DFT results

1. monoclinic strontium orthogermanate (space group #14): HSE theoretical band gap E_g 5.52 eV
2. orthorhombic Co1 La2 Pd1 (space group #38): r²SCAN ⟨V_Bader⟩(La) 24.0 Å^3, ⟨V_Bader⟩(Pd) 26.2 Å^3, ⟨V_Bader⟩(Co) 23.2 Å^3
3. Na4Rh3VS8 (space group R-3m): r²SCAN+SOC μ_orb of Rh (spins ∥ a) -0.002 μB, μ_orb of V (spins ∥ a) -0.040 μB
4. tetragonal Be1 Mg1 Te2 (space group #115): r²SCAN+rVV10 5s-projected electron count per Te site in the occupied bands 1.6, band center ε_5s − E_VBM of occupied Te states -10.63 eV, 5p-projected electron count per Te site in the occupied bands 4.7, band center ε_5p − E_VBM of occupied Te states -2.14 eV
5. tetragonal Dy1 Ge2 Ru2 (space group #139), Ru-99 Mossbauer data: r²SCAN ruthenium isomer shift referenced to metallic ruthenium -0.45 mm/s, quadrupole coupling eQV_zz at the Ru site 0.35 mm/s, principal component of the electric field gradient at the ruthenium site 4.54 ×10²¹ V/m², quadrupole asymmetry parameter for ruthenium 0.00
6. hexagonal Cs1 S2 Sc1 (space group #194), -3% strain applied along the [11̄00] axis: HISS lowest optical phonon frequency at Γ (imaginary shown as negative) 49.02 1/cm
7. monoclinic Be16 Mg7 N15 (space group #12): SCAN volume 7.5 A^3/atom
8. Bi₂SiO₅(100)/LaInO₃(110) stack: r²SCAN+rVV10 ideal work of separation 1.92 J m-2, shortest film–substrate distance 2.11 Å, interface dipole Δ 0.563 eV
9. Mg5Si (space group P-62m): GGA-PBEsol lowest optical phonon frequency at Γ (imaginary shown as negative) 118.4 1/cm, electronic mean free path at T = 300 K 10.02 nm
10. C40 TaSi2 (space group P6422), (0001) surface: r²SCAN surface energy per unit area 2.51 J m-2
11. orthorhombic ordered Sc₀.₄Al₀.₆N (space group #44), V_{Al}⁰ center (site 1 of 2), supercell size: 50 atoms: HSE (remark: doubtful) theoretical largest gap near E_F 1.331 eV
12. monoclinic Br1 Cl1 I1 Li3 (space group #9), +1.5% equibiaxial strain in (100): r²SCAN longest Li–neighbour distance in the first coordination sphere 2.780 Å, out-of-plane strain normal to (100) -1.100 %
13. Er4HfAs2Se2S (space group Immm): r²SCAN+rVV10, for the best-conducting or the mean polarisation lowest plasmon energy (best-conducting or mean polarization) 2.10 eV
14. trigonal Cl6 Ge1 Pm1 Tl1 (space group #163): r²SCAN+rVV10 m_h* (ab plane) 1.3 mₑ, hole mass parallel to the c-axis 1.0 mₑ
15. monoclinic ordered Cd₀.₅Zn₀.₅S (space group #8): PBEsol+D3 (remark: doubtful: it includes the strain energy of another functional's geometry) ΔE_f -0.73 eV per atom
16. orthorhombic As1 Ba1 K1 O4(100) slab (space group #62), top layer Ba (out of BaO), then O (out of BaO), K, O, 2 O, As, As, 2 O, O, K, BaO, BaO and K, from the bulk band edges: r²SCAN surface electron affinity -0.23 eV
17. tetragonal La4 N5 Ta1 (space group #79): r²SCAN bulk modulus B 123 GPa
18. monoclinic Cd1 Te3 Zn2 (space group #9), vanadium atom occupying a zinc lattice site, on the 4a site, fractional coordinates 0.0, 0.25, 0.5: r²SCAN+rVV10 with HSE06 band edges zero-phonon line (ZPL) for electron capture at q = +1 1.19 eV, lattice reorganization energy λ (e⁻ capture, initial q = +1) 0.23 eV, average phonon energy for electron capture in charge state +1 16 meV, lower limit on the Huang–Rhys factor for electron capture by a center of charge +1 14.6, classical ΔE_b for nonradiative electron capture at charge +1 1.02 eV, free-to-bound emission peak (radiative electron capture, initial q = +1) 0.96 eV
19. tetragonal Ag3 Hf1 Pd2(001) slab (space group #123): GGA-PBEsol surface energy per unit area 1.12 J m-2
20. tetragonal As1 La1 P1 Rh2 (space group #129): r²SCAN CIELAB lightness 72, CIELAB a* 6, CIE 1976 b* coordinate 2, chroma C* 6
21. Sn2SiS2Se4 (space group P3m1), at 1 GPa: rVV10 lowest optical phonon frequency at Γ (imaginary shown as negative) 23.37 1/cm
22. K2Sn2O3 (space group I213): r²SCAN K-projected mean phonon frequency 127 1/cm, Sn-projected mean phonon frequency 152 1/cm, O-projected mean phonon frequency 326 1/cm
23. ZrAuCu (space group I4mm), (100) surface, 5.1 Å film: r²SCAN+SOC average DOS within approximately ±0.2 eV of the Fermi level 0.672 states/eV per atom
24. rhombohedral N1 P3 S3 Sc8 (space group #166): r²SCAN CIELAB lightness 58, CIELAB a* 1, CIE 1976 b* coordinate -7, chroma C* 7